First-principles data

crystal; symmetry; theory; remark; result
Li₄Ba₃Sn₈; C2/m; r2SCAN+SOC; The undoped crystal's own electrons and holes change the coefficient by 10 μV/K or more up to 10²⁰ per cm³ at 300 K, up to 10²¹ at 600 K and up to 10²¹ at 900 K, and the second set's often at heavier doping and lower temperature too. Those values, of which some even have their sign reversed, hang on the overlap, and on giving electrons and holes the same relaxation time. r2SCAN can close a real gap. HSE06 gives these bands no gap; "undoped Seebeck coefficient (best conducting, 300 K) -54 μV/K; undoped Seebeck coefficient (best conducting, 600 K) -70 μV/K; undoped Seebeck coefficient (best conducting, 900 K) -70 μV/K; undoped Seebeck coefficient (second, 300 K) -14 μV/K; undoped Seebeck coefficient (second, 600 K) -15 μV/K; undoped Seebeck coefficient (second, 900 K) -6 μV/K"
sulvanite-type copper tantalum selenide; -; r2SCAN+SOC; -; undoped Seebeck coefficient (900 K) 128 μV/K
NbSe₂Br₂; P1̄; HSE06+SOC; -; undoped Seebeck coefficient (900 K) -288 μV/K
open-framework Si (Si24); Cmcm; HSE06+SOC; -; "undoped Seebeck coefficient (a, 600 K) -129 μV/K; undoped Seebeck coefficient (a, 900 K) -111 μV/K; undoped Seebeck coefficient (b, 600 K) 322 μV/K; undoped Seebeck coefficient (b, 900 K) 195 μV/K; undoped Seebeck coefficient (c, 600 K) 140 μV/K"
Cd₂GeSiAs₄; I4̄; r2SCAN+SOC; The undoped crystal's own electrons and holes change the coefficient by 10 μV/K or more up to 10¹⁸ per cm³ at 900 K, and the second set's often at heavier doping and lower temperature too. Those values hang on the gap, and on giving electrons and holes the same relaxation time. r2SCAN usually makes a gap too narrow. HSE06 gives these bands a gap of 1.01 eV; "undoped Seebeck coefficient (a, 600 K) -379 μV/K; undoped Seebeck coefficient (a, 900 K) -256 μV/K; undoped Seebeck coefficient (c, 600 K) -339 μV/K; undoped Seebeck coefficient (c, 900 K) -239 μV/K"
Sr₅P₃F; P6₃/mcm; r2SCAN+SOC; -; undoped Seebeck coefficient (900 K) 401 μV/K
BaLaCuTe2Se; Cmcm; HSE06+SOC; -; "undoped Seebeck coefficient (a, 600 K) -255 μV/K; undoped Seebeck coefficient (a, 900 K) -201 μV/K; undoped Seebeck coefficient (b, 900 K) -49 μV/K; undoped Seebeck coefficient (c, 600 K) -384 μV/K; undoped Seebeck coefficient (c, 900 K) -314 μV/K"
K₂Sn₂S₅; C2/c; r2SCAN+SOC; -; undoped Seebeck coefficient (900 K) -671 μV/K
CuInZrS₃; Cmcm; r2SCAN+SOC; The undoped crystal's own electrons and holes change the coefficient by 10 μV/K or more up to 10¹⁸ per cm³ at 600 K and up to 10¹⁹ at 900 K, and the second set's often at heavier doping and lower temperature too. Those values hang on the gap, and on giving electrons and holes the same relaxation time. r2SCAN usually makes a gap too narrow. HSE06 gives these bands a gap of 1.14 eV; "undoped Seebeck coefficient (600 K) 78 μV/K; undoped Seebeck coefficient (900 K) 23 μV/K"
BaAg2SiTe3S; Cm; r2SCAN+SOC; The undoped crystal's own electrons and holes change the coefficient by 10 μV/K or more up to 10¹⁸ per cm³ at 900 K, and the second set's often at heavier doping and lower temperature too. Those values hang on the gap, and on giving electrons and holes the same relaxation time. r2SCAN usually makes a gap too narrow. HSE06 gives these bands a gap of 1.28 eV; "undoped Seebeck coefficient (best conducting, 600 K) 58 μV/K; undoped Seebeck coefficient (best conducting, 900 K) -10 μV/K; undoped Seebeck coefficient (second, 600 K) -45 μV/K; undoped Seebeck coefficient (second, 900 K) -40 μV/K; undoped Seebeck coefficient (third, 600 K) -45 μV/K; undoped Seebeck coefficient (third, 900 K) -53 μV/K"
pyrargyrite (Ag3SbS3); R3c; r2SCAN+SOC; -; "undoped Seebeck coefficient (a, 600 K) 93 μV/K; undoped Seebeck coefficient (a, 900 K) 137 μV/K; undoped Seebeck coefficient (c, 600 K) -456 μV/K; undoped Seebeck coefficient (c, 900 K) -353 μV/K"
CdGaAsS; R3m; HSE06+SOC; -; undoped Seebeck coefficient (900 K) -493 μV/K
ordered Sr₀.₇₅Ca₀.₂₅Te; Cmmm; r2SCAN+SOC; -; "undoped Seebeck coefficient (a, 900 K) -287 μV/K; undoped Seebeck coefficient (b, 900 K) -294 μV/K; undoped Seebeck coefficient (c, 900 K) -288 μV/K"
yttrium pentaphosphide (YP₅); P2₁/m; HSE06+SOC; -; "undoped Seebeck coefficient (best conducting, 600 K) -263 μV/K; undoped Seebeck coefficient (best conducting, 900 K) -224 μV/K; undoped Seebeck coefficient (second, 600 K) -381 μV/K; undoped Seebeck coefficient (second, 900 K) -319 μV/K"
PrTeCl; P4/nmm; HSE; -; "undoped Seebeck coefficient (a, 600 K) 25 μV/K; undoped Seebeck coefficient (a, 900 K) -29 μV/K; undoped Seebeck coefficient (c, 600 K) -572 μV/K; undoped Seebeck coefficient (c, 900 K) -401 μV/K"
SrAlGeF; P4/nmm; HSE06+SOC; -; "undoped Seebeck coefficient (a, 300 K) 35 μV/K; undoped Seebeck coefficient (a, 600 K) 50 μV/K; undoped Seebeck coefficient (a, 900 K) 51 μV/K"